First-principles data

Q: What does r2SCAN + spin-orbit coupling give for TiCrC [No. 189]?
A: The orbital moments (spins along c, Ti) is -0.003 μB, the orbital moments (spins along c, Cr) is -0.005 μB and the orbital moments (spins along a, Ti) is -0.002 μB.

Q: What does r2SCAN + spin-orbit coupling give for ZrTi₄Co [No. 12]?
A: The orbital moments (spins along b, Co) is 0.046 μB.

Q: What does r2SCAN + spin-orbit coupling give for Hf₄FeCo₃ [No. 139]?
A: The orbital moments (spins along c, Fe) is 0.021 μB and the orbital moments (spins along a, Fe) is 0.020 μB.

Q: What does r2SCAN + spin-orbit coupling give for Nb₂NiPt₉ [No. 123]?
A: The orbital moments (spins along c, Ni) is 0.063 μB.

Q: What does r2SCAN + spin-orbit coupling give for GaCrRuO₆ [No. 102]?
A: The orbital moments (spins along c, Cr) is -0.035 μB.

Task: estimate the r2SCAN + spin-orbit coupling result for Rb₄FeS₄ [No. 137].
Answer: orbital moments (spins along a, S) -0.002 μB

Q: What does r2SCAN + spin-orbit coupling give for Zr₆VSb₂ [No. 189]?
A: The orbital moments (spins along c, V) is -0.029 μB.